r2SCAN+rVV10+SOC gives triclinic GaB$_4$AsP$_3$Sb [P1, triclinic] a unit cell volume of 146.2 Å³ and a number of formula units Z of 1. BEEF-vdW gives cubic SrHfIrAl [F-43m, cubic] a unit cell volume (16 atoms) of 313.7 Å³. HSE06 gives orthorhombic ZrTi$_2$SiO$_8$ [Cmmm, orthorhombic] a cell volume (Z = 2) of 244.8 Å³ and a volume per atom of 10.20 Å³. PBE predicts that cubic Ti$_3$Si [Pm-3m, cubic] has a cell volume V (Z = 1) of 62.60 Å³.